DFT results

K4TlAgS4 (space group I222)
functional: r2SCAN
formation enthalpy: -1.0 eV/atom

TaRu$_{3}$ (space group P6$_{3}$/mmc)
functional: r2SCAN
formation enthalpy: -0.2 eV/atom

Cs$_{6}$H$_{4}$S (space group Cmcm)
functional: r2SCAN+rVV10
formation enthalpy: -0.5 eV/atom

MgCrB$_{4}$ (space group Pbam)
functional: r2SCAN
formation enthalpy: -0.3 eV/atom

Ba3Mg3Sb2AsH3 (space group R3)
functional: WC
formation enthalpy: -0.8 eV/atom

Y$_{4}$Mg$_{3}$Bi (space group R-3m)
functional: r2SCAN
formation enthalpy: -0.3 eV/atom

TiRhCu (space group I4mm)
functional: PBEsol
formation enthalpy: -0.5 eV/atom

ThCr2Si2-type BaCo$_{2}$As$_{2}$
functional: r2SCAN
formation enthalpy: -0.6 eV/atom

NaGdPdO3 (space group C2/m)
functional: r2SCAN
formation enthalpy: -2.1 eV/atom

NaCaInBr4 (space group Imma)
functional: r2SCAN+rVV10
formation enthalpy: -1.7 eV/atom

2H-VS2 (space group P63/mmc)
functional: r2SCAN+rVV10
formation enthalpy: -1.1 eV/atom

K$_{2}$TlLaO$_{4}$ (space group P2/m)
functional: r2SCAN
formation enthalpy: -2.0 eV/atom

Al$_{3}$C$_{2}$ (space group P-3m1), no spin
functional: r2SCAN
formation enthalpy: -0.2 eV/atom

Ba$_{4}$As$_{2}$O (space group I4mm)
functional: PBEsol
formation enthalpy: -1.6 eV/atom

Co2Ir2Sb4TeSe3 (space group P1)
functional: MS2
remark: doubtful: it includes the strain energy of another functional's geometry
formation enthalpy: -0.4 eV/atom

NaLi2GdBi2 (space group P-3m1)
functional: r2SCAN
formation enthalpy: -0.8 eV/atom

Pt$_{2}$Ni$_{3}$Sn$_{4}$ (space group P3m1)
functional: AM05
formation enthalpy: -0.3 eV/atom

Cs$_{6}$Rb$_{2}$Au$_{2}$O (space group C2/m)
functional: r2SCAN
formation enthalpy: -0.4 eV/atom

PmTaBr$_{8}$ (space group P2$_{1}$/c)
functional: r2SCAN+rVV10
formation enthalpy: -1.5 eV/atom

Sc$_{6}$SnAs$_{2}$S$_{3}$ (space group C2/m)
functional: r2SCAN
formation enthalpy: -1.7 eV/atom

ordered SrCu$_{2}$Sb$_{0.5}$As$_{1.5}$ (space group P-4m2)
functional: r2SCAN
formation enthalpy: -0.6 eV/atom

RhIr$_{7}$ (space group Fm-3m)
functional: r2SCAN
formation enthalpy: 0.0 eV/atom

CdAlSiN$_{3}$ (space group P2$_{1}$)
functional: r2SCAN+rVV10
formation enthalpy: -1.1 eV/atom

PtIn2 (space group Fm-3m)
functional: r2SCAN
formation enthalpy: -0.6 eV/atom

Ca$_{4}$RhAl$_{3}$ (space group Pmm2)
functional: r2SCAN-L
remark: doubtful: it includes the strain energy of another functional's geometry
formation enthalpy: -0.4 eV/atom

BeZn$_{2}$CdTe$_{4}$ (space group Pm)
functional: PET-MAD-S 1.6 (machine-learned potential)
formation enthalpy: -0.5 eV/atom

YAgIn$_{5}$ (space group P4/mmm)
functional: optB88-vdW
formation enthalpy: -0.2 eV/atom

Rh$_{5}$In$_{2}$As (space group Pbam)
functional: r2SCAN
formation enthalpy: -0.4 eV/atom

La10Re2Br15 (space group P-1)
functional: r2SCAN+rVV10
formation enthalpy: -1.7 eV/atom

ordered PtSi$_{0.5}$Ge$_{0.5}$ (space group Pmc2$_{1}$)
functional: PBEsol
formation enthalpy: -0.6 eV/atom

PdPtAg4 (space group Pmmm)
functional: r2SCAN
formation enthalpy: 0.0 eV/atom

MgNb$_{2}$Ru$_{3}$ (space group P4/mmm)
functional: r2SCAN
formation enthalpy: -0.4 eV/atom